DFT results

Within DFT (PBEsol), Zn$_2$Ni$_4$ScYSr$_2$ (#21) is found to have a unit cell volume of 384.2 Å³, a number of formula units Z of 2 and a volume per atom of 19.21 Å³. Within r2SCANh, AlZnON (#92) is found to have a cell volume of 289.6 Å³ and a number of formula units Z of 8. SnTiBa$_2$O$_6$ (#225) was studied in DFT-LDA, where its volume of the unit cell (40 atoms) equals 516.7 Å³. Within SCAN, KAsS$_2$ (#164) is found to have a volume of the unit cell of 91.73 Å³, a number of formula units Z of 1 and a volume per atom of 22.93 Å³. UGa$_2$Br$_8$ (#12) was studied in r2SCAN+rVV10, where its unit-cell volume equals 744.0 Å³ and its number of formula units Z equals 2. Within DFT (PBEsol), CsCl-type rhodium aluminide is found to have a unit-cell volume of 26.28 Å³, a number of formula units Z of 1 and a volume per atom of 13.14 Å³. BaB$_2$C$_8$ (#8) was studied in hybrid DFT (HSE06), where its unit cell volume equals 588.3 Å³ and its number of formula units Z equals 4. Within DFT (PBEsol), TcRb$_2$Br$_2$I$_4$ (#12) is found to have a conventional cell volume of 625.8 Å³, a number of formula units Z of 2 and a volume per atom of 34.77 Å³. Within r2SCAN+rVV10, CsZnAs (P63/mmc) is found to have a unit-cell volume of 180.4 Å³ and a number of formula units Z of 2. pyrochlore lanthanum dititanate (#227) was studied in DFT (r2SCAN), where its unit cell volume equals 1133 Å³ and its number of formula units Z equals 8. Pd$_4$Mo$_4$W$_7$V (#107) was studied in DFT (r2SCAN), where its unit cell volume equals 492.2 Å³ and its number of atoms in the cell equals 32. CoNi$_7$ (#166) was studied in DFT (PBEsol), where its unit cell volume (hexagonal axes, Z = 3) equals 251.8 Å³. ScKP$_2$S$_6$ (#43) was studied in r2SCAN+rVV10, where its cell volume V (80 atoms) equals 2183 Å³. Within DFT (PBEsol), CuAu2BiSe4 (I-42m) is found to have a unit cell volume (16 atoms) of 407.6 Å³. HfAl$_2$ZnN$_4$ (#121) was studied in optPBE-vdW, where its cell volume (16 atoms) equals 194.9 Å³. SnAgBaNaSe$_4$ (#82) was studied in DFT (PBEsol), where its cell volume V (Z = 2) equals 451.8 Å³ and its volume per atom equals 28.24 Å³.